crystal & symmetry & method & result \\
\hline
ScFe12 & I4/mmm, No. 139 & r²SCAN & volume of the conventional unit cell (Z = 2) 332.0 Å³ \\
Ni11Be7P2 & C2/m, No. 12 & r²SCAN & volume of the conventional unit cell (40 atoms) 372.0 Å³ \\
C2H4N2Se2 & P21/c, No. 14 & rVV10 & volume of the conventional unit cell (Z = 2) 270.3 Å³ \\
Ru4RhAl & P-6m2 & PET-MAD-S 1.6 (machine-learned potential) & volume of the conventional unit cell (6 atoms) 81.76 Å³ \\
NbMo3 & Immm, No. 71 & PET-MAD-S 1.6 (machine-learned potential) & volume of the conventional unit cell (Z = 2) 130.1 Å³ \\
ZnCdSe2 & P-4m2, No. 115 & PET-OMAD-S (machine-learned potential) & volume of the conventional unit cell 100.5 Å³; number of formula units Z 1 \\
Ti2PtSi2 & Immm, No. 71 & HSE & volume of the conventional unit cell (10 atoms) 148.1 Å³ \\
In4Al2N3As3 & P3m1, No. 156 & GGA-PBEsol & volume of the conventional unit cell 233.0 Å³; number of formula units Z 1 \\
half-Heusler TiNiSi & - & DFT-LDA & volume of the conventional unit cell 163.7 Å³; number of atoms in the cell 12 \\
Sn4PbGeS2Te4 & Cm, No. 8 & GGA-PBEsol & volume of the conventional unit cell (24 atoms) 678.9 Å³; volume per atom 28.29 Å³ \\
Ca2Cd6SiGe & P4mm & MACE-MPA-0 (machine-learned potential) & volume of the conventional unit cell 245.9 Å³; number of formula units Z 1 \\
CdGaAlS4 & I-4, No. 82 & HSEsol & volume of the conventional unit cell 313.5 Å³; number of atoms in the cell 14 \\
In6AlSb7 & R3m, No. 160 & SevenNet-0 (machine-learned potential) & volume of the conventional unit cell (hexagonal axes, 42 atoms) 1493 Å³ \\
Al2Ga2Sb3P & Cmm2 & GGA-PBEsol & volume of the conventional unit cell (16 atoms) 423.8 Å³ \\
Gd2Zr2N3 & C2/m, No. 12 & r²SCAN & volume of the conventional unit cell 222.3 Å³; number of formula units Z 2 \\
ZnTiN2 & I-42d, No. 122 & PET-OMat-S (machine-learned potential) & volume of the conventional unit cell 196.7 Å³; number of formula units Z 4 \\
K2Li2ZrTe4 & C2/m, No. 12 & r²SCAN & volume of the conventional unit cell (Z = 2) 546.7 Å³ \\
ReGe2 & C2/m, No. 12 & PET-MAD-S 1.6 (machine-learned potential) & volume of the conventional unit cell (12 atoms) 194.5 Å³; volume per atom 16.21 Å³ \\
NiCu2Al & F-43m, No. 216 & GGA-PBEsol & volume of the conventional unit cell (16 atoms) 184.7 Å³ \\
Mn3NiZnB4 & Imm2, No. 44 & r²SCAN & volume of the conventional unit cell 162.9 Å³; number of atoms in the cell 18; volume per atom 9.050 Å³ \\
Sc2GeAt2 & R-3m, No. 166 & r2SCAN+rVV10 & volume of the conventional unit cell (hexagonal axes) 445.2 Å³; number of atoms in the cell 15 \\
W3O5 & Pnma, No. 62 & r²SCAN & volume of the conventional unit cell (Z = 8) 796.2 Å³; volume per atom 12.44 Å³ \\
AuZn2Ag & P4/mmm & r²SCAN & volume of the conventional unit cell 62.40 Å³; number of atoms in the cell 4 \\
SnHgSTe & R3m, No. 160 & MACE-MPA-0 (machine-learned potential) & volume of the conventional unit cell (hexagonal axes) 422.8 Å³; number of formula units Z 3 \\
AgAlS2 & P-4m2, No. 115 & r2SCAN+SOC & volume of the conventional unit cell 84.71 Å³; number of formula units Z 1 \\
Ni3Cu3Ga2 & Pmmm, No. 47 & HSE & volume of the conventional unit cell 93.80 Å³; number of formula units Z 1 \\
D024 HfPd3 & P63/mmc, No. 194 & LAK & volume of the conventional unit cell 266.4 Å³; number of atoms in the cell 16; volume per atom 16.65 Å³ \\
Ba3ZrNb2O9 & P-3m1, No. 164 & GGA-PBE & volume of the conventional unit cell 215.2 Å³; number of atoms in the cell 15; volume per atom 14.35 Å³ \\
AgCuAl & Fmmm, No. 69 & GGA-PBEsol & volume of the conventional unit cell (Z = 8) 361.9 Å³ \\
InSbGeTe4 & R3m, No. 160 & DFT-LDA & volume of the conventional unit cell (hexagonal axes, 21 atoms) 606.4 Å³ \\
Na2In2SiS6 & Cc, No. 9 & LAK & volume of the conventional unit cell (Z = 4) 1115 Å³ \\
MgAg2SiSe4 & I-42m, No. 121 & PET-OMat-S (machine-learned potential) & volume of the conventional unit cell 413.2 Å³; number of formula units Z 2; volume per atom 25.82 Å³ \\